DFT results

When Li5Zr3S8 (R-3m) is calculated with r²SCAN, the Zr–S nearest-neighbor distance is 2.57 Å and the Li–S nearest-neighbor distance is 2.61 Å. We ran r²SCAN on Ca$_{2}$AgAu$_{2}$Zn (Ibam) and found that its Au–Zn nearest-neighbor distance is 2.68 Å, its Ag–Au nearest-neighbor distance is 2.85 Å and its Ca–Au nearest-neighbor distance is 3.06 Å. We ran r2SCAN+rVV10 on CsKZn$_{2}$Sb$_{2}$ (P-3m1) and found that its Zn–Sb nearest-neighbor distance is 2.61 Å, its K–Zn nearest-neighbor distance is 3.66 Å and its Cs–Sb nearest-neighbor distance is 3.97 Å. When Pb$_{2}$HgO$_{2}$IBr (Cm) is calculated with r2SCAN+rVV10, the Hg–O nearest-neighbor distance is 2.05 Å, the Pb–O nearest-neighbor distance is 2.34 Å, the Hg–Br nearest-neighbor distance is 3.15 Å and the Hg–I nearest-neighbor distance is 3.31 Å.